Calculated properties

Co3Ni in Pmmn; r²SCAN; formation energy relative to the convex hull: 6 meV atom⁻¹; cohesion energy: 4.72 eV/atom; electronic density of states at the Fermi level N(EF): 0.54 per eV per atom; unenhanced Sommerfeld coefficient γ: 5.12 mJ/(mol K²); ρ: 9.23 g/cm³